Simulation summary

[MACE-MPA-0+D3(BJ) (machine-learned potential)] triclinic Al2 Ge4 O11 (P-1, #2): volume of the conventional unit cell = 237.8 Å³, number of formula units Z = 1
[DFT-HSE06] monoclinic Al3 Ga1 O6 (P2_1/c, #14): unit-cell volume (40 atoms) = 383.6 Å³, volume per atom = 9.590 Å³
[DFT-r2SCAN] rhombohedral Au4 Cu1 Sn2 Sr1 (R-3m, #166): volume of the unit cell (hexagonal axes) = 522.5 Å³, number of formula units Z = 3
[r²SCAN+U+rVV10] α-MnMoO4: volume of the conventional unit cell (48 atoms) = 681.1 Å³
[PBE0] Hg3SSe2 (P3m1): cell volume (12 atoms) = 338.5 Å³
[rigid-ion Morse (force field)] Mg2SnSiO6 (C2/m): unit cell volume = 197.2 Å³, number of atoms in the cell = 20, volume per atom = 9.861 Å³
[DFT-r2SCAN] monoclinic As1 Np1 S1 (P2_1/m, #11): volume of the unit cell = 131.4 Å³, number of formula units Z = 2
[PET-OMAD-S (machine-learned potential)] SnMgSiGeN4 (Cm): volume of the unit cell (16 atoms) = 201.4 Å³, volume per atom = 12.59 Å³
[DFT-r2SCAN] tetragonal Au1 Th2 (I4/mcm, #140): unit cell volume (Z = 4) = 335.6 Å³
[DFT-PBE] orthorhombic Al1 Ga1 In2 N4 (Aem2, #39): unit cell volume = 429.4 Å³, number of formula units Z = 4
[PET-MAD-S 1.6 (machine-learned potential)] fcc Ca: volume of the conventional unit cell (4 atoms) = 172.5 Å³
[PW91] tetragonal Cd1 Hg1 Te2 (P-4m2, #115): volume of the unit cell = 146.2 Å³, number of formula units Z = 1
[r²SCAN+U] monoclinic Cs1 I8 Na2 Np1 (P2/m, #10): volume of the unit cell = 560.5 Å³, number of formula units Z = 1
[r²SCAN+rVV10] CsRb3PtH4 (I4mm): cell volume V = 454.1 Å³, number of atoms in the cell = 18
[SevenNet-l3i5 (machine-learned potential)] rutile MoO2: cell volume V = 73.07 Å³, number of atoms in the cell = 6
[DFT-r2SCAN] hexagonal Au1 Pb2 Rh1 Th2 (P6_3mc, #186): unit-cell volume (Z = 2) = 320.3 Å³